Simulation summary

compound & symmetry & case & functional & cubic forces at classical thermal displacements percent of harmonic & four phonon percent of heat carrying phonons scattering & tunnelling percent of conductivity \\
\hline
La3CuSiSe7 & P63 & at 300 K & r²SCAN+rVV10 & 17 & 5 & 8 \\
PdNb$_{2}$O$_{6}$ & C2/c & for T = 600 K & r²SCAN & 21 & 10 & 22 \\